DFT results

According to PET-MAD-S 1.6 (machine-learned potential), orthorhombic Cu₆Hf₃TiZr₂ (Cmm2, no. 35) has a volume of the unit cell of 396.3 Å³, a number of atoms in the cell of 24 and a volume per atom of 16.51 Å³.
According to DFT-r2SCAN, orthorhombic InKMg₂S₂Se₂ (Fmm2, no. 42) has a volume of the conventional unit cell of 875.3 Å³ and a number of atoms in the cell of 32.
According to DFT (LDA), hexagonal Cl₂MoP₂W (P-6m2, no. 187) has a unit-cell volume of 98.82 Å³ and a number of formula units Z of 1.
At the GFN1-xTB (tight binding) level, zinc-blende InP (F-43m) shows a unit cell volume of 213.3 Å³ and a number of formula units Z of 4.
According to DFT-r2SCAN, thortveitite-type Co₂O₇P₂ has a unit-cell volume of 236.1 Å³ and a number of atoms in the cell of 22.
According to DFT-r2SCAN, rhombohedral Co₂Ga₅Mn (R-3m, no. 166) has a unit-cell volume (hexagonal axes) of 360.5 Å³, a number of atoms in the cell of 24 and a volume per atom of 15.02 Å³.
According to DFT-r2SCAN, monoclinic NiP₃V₂ (C2/m, no. 12) has a unit cell volume of 320.2 Å³ and a number of formula units Z of 4.
According to DFT-PBEsol, hexagonal GeSi (P6₃/mmc, no. 194) has a unit cell volume of 71.22 Å³ and a number of formula units Z of 2.
According to PBEsol+D3(BJ), CsNaHgSe2 (I-4m2) has a cell volume (Z = 2) of 277.2 Å³.
According to DFT-r2SCAN, orthorhombic CdP₂Rb₂Zn (Pmm2, no. 25) has a unit cell volume of 169.2 Å³ and a number of formula units Z of 1.
At the DFT-r2SCAN level, tetragonal Ge₃KNi₅ (P4/mmm, no. 123) shows a cell volume of 133.7 Å³ and a number of atoms in the cell of 9.
At the DFT-PBE level, Y2OTe2 (P-6m2) shows a unit cell volume of 139.8 Å³, a number of atoms in the cell of 5 and a volume per atom of 27.96 Å³.
According to PET-OMAD-S (machine-learned potential), tetragonal KLiMgSe₂ (I-4m2, no. 119) has a unit-cell volume of 244.7 Å³ and a number of atoms in the cell of 10.
According to r2SCAN+rVV10, orthorhombic PtRb₂Te (Cmcm, no. 63) has a unit cell volume (16 atoms) of 539.4 Å³.
According to DFT-r2SCAN, CaCoN (P4/mmm) has a volume of the unit cell (3 atoms) of 45.06 Å³.
At the DFT-HSE06 level, GaAl4N5 (I-4) shows a unit cell volume (20 atoms) of 211.5 Å³.
According to DFT-r2SCAN, hexagonal Pt₅W (P-62m, no. 189) has a unit-cell volume of 91.56 Å³ and a number of atoms in the cell of 6.
According to DFT-PBE, rhombohedral AlCd₂NbS₆ (R3, no. 146) has a unit cell volume (hexagonal axes) of 649.0 Å³ and a number of formula units Z of 3.
According to DFT-HSE06, tetragonal CoGe₆La (P4/mmm, no. 123) has a volume of the unit cell (8 atoms) of 154.2 Å³ and a volume per atom of 19.28 Å³.
At the DFT-r2SCAN level, orthorhombic Ag₂GaZn (Imm2, no. 44) shows a volume of the conventional unit cell of 129.9 Å³ and a number of formula units Z of 2.
At the BLYP level, Heusler Co₂MnSi shows a volume of the unit cell (Z = 4) of 185.9 Å³.
At the DFT-r2SCAN level, YH3 (Fm-3m) shows a conventional cell volume of 137.1 Å³ and a number of formula units Z of 4.
According to PET-OMat-S (machine-learned potential), cubic FK₃Se (Pm-3m, no. 221) has a volume of the conventional unit cell of 138.6 Å³ and a number of formula units Z of 1.
According to DFT-r2SCAN, orthorhombic Au₃N₂Sc₇ (Cmmm, no. 65) has a unit cell volume (Z = 2) of 409.9 Å³.
At the AM05 level, tetragonal Ge₂Ru₂ScSr (P4mm, no. 99) shows a conventional cell volume of 124.4 Å³, a number of atoms in the cell of 6 and a volume per atom of 20.73 Å³.
At the DFT-r2SCAN level, tetragonal AgCu₁₅Ga₄ (P4/mmm, no. 123) shows a cell volume V (Z = 1) of 246.0 Å³.
At the DFT-HSE06 level, Ruddlesden–Popper Ba₃O₇Sn₂ shows a cell volume V of 368.4 Å³, a number of formula units Z of 2 and a volume per atom of 15.35 Å³.
According to DFT-r2SCAN, orthorhombic CoRu₃ (Pmmn, no. 59) has a cell volume (8 atoms) of 102.4 Å³.
According to DFT-r2SCAN, Mg6MnO8 (Fm-3m) has a unit cell volume (60 atoms) of 581.6 Å³.
At the r2SCAN+rVV10 level, (NO2)8Rh(AsF6)7F6 (P-1) shows a conventional cell volume (80 atoms) of 963.2 Å³.
At the MACE-MPA-0 (machine-learned potential) level, monoclinic O₆Sc₂SrZr (P2₁/c, no. 14) shows a unit cell volume of 303.4 Å³, a number of atoms in the cell of 20 and a volume per atom of 15.17 Å³.
According to PET-OMAD-S (machine-learned potential), MgGa2Se4 (P-42m) has a unit cell volume of 173.7 Å³ and a number of formula units Z of 1.